Task: estimate the r²SCAN result for a random substitutional alloy of Ti1.25Sc3.75Ge4 (Pnma) (remark: The cell didn't keep the structure that is given, since it was strained by 7%, so its values are those of a distorted form).
Answer: mean absolute spin magnetic moment within Ti atomic spheres 0.43 μB

Q: What does r2SCAN+rVV10 give for a random substitutional alloy of In0.938Mo0.062P (F-43m)?
A: The mean absolute spin magnetic moment within Mo atomic spheres is 1.08 μB.

Task: estimate the r2SCAN+rVV10 result for a random substitutional alloy of W0.85V0.15S2 (R3m).
Answer: mean absolute spin magnetic moment within V atomic spheres 0.22 μB

Q: What does r2SCAN+U give for a random substitutional alloy of CaCu3Mn3TiO12 (Im-3)?
A: The mean absolute spin magnetic moment within Cu atomic spheres is 0.64 μB, the mean absolute spin magnetic moment within Mn atomic spheres is 2.56 μB and the mean absolute spin magnetic moment within O atomic spheres is 0.07 μB.

Task: estimate the r²SCAN result for a random substitutional alloy of LaCu0.375Ga0.625O3 (R-3c) (remark: The cell didn't keep the structure that is given, since the atoms of one kind of site moved 0.19 Å together, so its values are those of a distorted form).
Answer: mean absolute spin magnetic moment within Cu atomic spheres 0.88 μB and mean absolute spin magnetic moment within O atomic spheres 0.06 μB

Task: estimate the r2SCAN+U result for a random substitutional alloy of SrV0.25Ru0.75O3 (Pm-3m).
Answer: mean absolute spin magnetic moment within Ru atomic spheres 1.11 μB, mean absolute spin magnetic moment within V atomic spheres 0.75 μB and mean absolute spin magnetic moment within O atomic spheres 0.13 μB

Task: estimate the r²SCAN result for a random substitutional alloy of Ag2Zn0.25Fe0.75SiS4 (Pc).
Answer: mean absolute spin magnetic moment within Fe atomic spheres 3.26 μB

Q: What does r²SCAN give for a random substitutional alloy of Mn0.5Zr0.5Pt3 (Pm-3m)?
A: The mean absolute spin magnetic moment within Mn atomic spheres is 4.20 μB and the mean absolute spin magnetic moment within Pt atomic spheres is 0.12 μB.